First-principles data

RuCo3Ni2Cu2 [P-1] by SevenNet-l3i5 (machine-learned potential) -> unit cell volume 92.01 Å³, number of atoms in the cell 8
Cu(BF₄)₂ [#12] by r²SCAN+rVV10 -> conventional cell volume (Z = 2) 247.1 Å³
Ca₂ZnAuN (calcium zinc gold nitride) [#123] by BLYP -> volume of the conventional unit cell 101.5 Å³, number of formula units Z 1, volume per atom 20.30 Å³
Zr-Ta-W compound ZrTa₂W [#123] by r2SCAN meta-GGA -> unit cell volume 74.52 Å³, number of formula units Z 1
CaMgSi [F-43m] by r2SCAN meta-GGA -> unit-cell volume (12 atoms) 305.8 Å³
Sc₅Hf₅Si₆ (scandium hafnium silicide) [#38] by r2SCAN meta-GGA -> unit cell volume (Z = 2) 595.8 Å³
Cs₂GeH₄ [#11] by r²SCAN+rVV10 -> volume of the conventional unit cell 391.7 Å³, number of atoms in the cell 14
Nb₂C (niobium carbide) [#164] by HSE03 -> unit-cell volume 41.77 Å³, number of atoms in the cell 3
CsAg₂I₃ (cesium silver iodide) [#71] by DFT-LDA -> unit cell volume (12 atoms) 417.1 Å³
Cd3HgZn2S6 [P3m1] by optB88-vdW -> unit-cell volume 292.3 Å³, number of atoms in the cell 12
Ni₅PdGe₃ (nickel palladium germanide) [#38] by DFT (PBEsol) -> volume of the unit cell 218.8 Å³, number of atoms in the cell 18
W-Pd compound W₃Pd [#223] by DFT (PBEsol) -> unit-cell volume (8 atoms) 123.1 Å³
La2PtNiZn4 [Amm2] by DFT (PBEsol) -> conventional cell volume 299.4 Å³, number of atoms in the cell 16, volume per atom 18.71 Å³
KGaSnSe₄ (potassium gallium tin selenide) [#23] by DFT-LDA -> cell volume V (14 atoms) 395.8 Å³, volume per atom 28.27 Å³
Ir7Pt [Fmm2] by PET-OMAD-S (machine-learned potential) -> volume of the unit cell 453.4 Å³, number of atoms in the cell 32, volume per atom 14.17 Å³
Al₂GaSbAs₂ [#1] by DFT-LDA -> volume of the unit cell 289.4 Å³, number of atoms in the cell 12, volume per atom 24.11 Å³